orthorhombic Ti2BiSb3 (Fmm2) by PBEsol → conventional cell volume 518.0 Å³, number of atoms in the cell 24, volume per atom 21.58 Å³
rhombohedral SrCaSeTe (R3m) by r²SCAN → conventional cell volume (hexagonal axes) 380.9 Å³, number of formula units Z 3
SnSb2Te4 (R-3m) by LDA → conventional cell volume (hexagonal axes) 647.2 Å³, number of atoms in the cell 21, volume per atom 30.82 Å³
orthorhombic CaNiMn2O5 (Pbcm) by r2SCAN+U → conventional cell volume (36 atoms) 380.5 Å³
monoclinic Cu2NiSiO5 (C2/c) by r2SCAN+U → conventional cell volume (Z = 4) 409.0 Å³, volume per atom 11.36 Å³
KRb2ScCl6 (R-3) by HSE06 → conventional cell volume (hexagonal axes, 30 atoms) 963.0 Å³
Ni3Sn4 (C2/m) by PBEsol → conventional cell volume 244.4 Å³, number of atoms in the cell 14
orthorhombic MoPd2Ge3 (Pmc2_1) by PBEsol → conventional cell volume 186.1 Å³, number of formula units Z 2
orthorhombic MnCu5 (Cmmm) by HSE06 → conventional cell volume (12 atoms) 152.9 Å³
monoclinic Mo2VSe6 (C2/m) by rev-vdW-DF2 → conventional cell volume (18 atoms) 373.4 Å³
cubic rhodium metal (Fm-3m) by PBEsol → conventional cell volume (4 atoms) 54.51 Å³, volume per atom 13.63 Å³
rhombohedral ordered In0.4Ga0.4Al0.2P (R3m) by BEEF-vdW → conventional cell volume (hexagonal axes) 695.8 Å³, number of atoms in the cell 30
tetragonal Cu2STe (P-4m2) by LDA → conventional cell volume 79.40 Å³, number of formula units Z 1
tetragonal Rb2TlTaS4 (I-42m) by r2SCAN+rVV10 → conventional cell volume 484.0 Å³, number of formula units Z 2
orthorhombic W2PtPd3 (Pmm2) by PET-MAD-S 1.6 (machine-learned potential) → conventional cell volume 89.98 Å³, number of atoms in the cell 6
CrB-type calcium monosilicide by SevenNet-l3i5 (machine-learned potential) → conventional cell volume 190.4 Å³, number of atoms in the cell 8
HgCd3Se3Te (P3m1) by r²SCAN → conventional cell volume 244.0 Å³, number of atoms in the cell 8
orthorhombic ordered Ba0.5Sr0.5Hf0.5Ti0.5O3 (Pmm2) by PBE → conventional cell volume 136.8 Å³, number of atoms in the cell 10, volume per atom 13.68 Å³
orthorhombic Ho2HfO4Br2 (Ccce) by PBE → conventional cell volume 687.2 Å³, number of atoms in the cell 36
CuHg3AlO5 (P21) by r2SCAN+rVV10 → conventional cell volume (40 atoms) 577.2 Å³, volume per atom 14.43 Å³
cubic NiRhTe (F-43m) by r²SCAN → conventional cell volume 211.6 Å³, number of atoms in the cell 12
cubic RuPtAgAl (F-43m) by rVV10 → conventional cell volume (Z = 4) 249.0 Å³
rhombohedral CoFe (R-3m) by PET-OMat-S (machine-learned potential) → conventional cell volume (hexagonal axes) 67.94 Å³, number of atoms in the cell 6
monoclinic ordered K2Na0.5Li0.5BP2 (Cm) by WC → conventional cell volume 606.2 Å³, number of atoms in the cell 24
orthorhombic LaAuOS (Cmme) by MS0 → conventional cell volume 309.6 Å³, number of atoms in the cell 16, volume per atom 19.35 Å³
monoclinic Pb2Zr3O8 (C2/m) by SevenNet-l3i5 (machine-learned potential) → conventional cell volume (Z = 2) 428.7 Å³
bcc copper by PET-MAD-S 1.6 (machine-learned potential) → conventional cell volume (2 atoms) 22.94 Å³
tetragonal CeIrAl4Si2 (P4/mmm) by mBEEF (remark: doubtful) → conventional cell volume (8 atoms) 141.0 Å³, volume per atom 17.62 Å³
cubic La2ScInO6 (Fm-3m) by PBE → conventional cell volume (Z = 4) 562.6 Å³, volume per atom 14.06 Å³
rhombohedral ordered Sn0.125Ge0.25Si0.625 (R3m) by PBEsol → conventional cell volume (hexagonal axes) 534.9 Å³, number of atoms in the cell 24, volume per atom 22.29 Å³
Ga7P2As2Sb3 (R3m) by PBEsol+D3 → conventional cell volume (hexagonal axes, Z = 3) 1023 Å³
InBN2 (P3m1) by PET-OMAD-S (machine-learned potential) → conventional cell volume (4 atoms) 41.86 Å³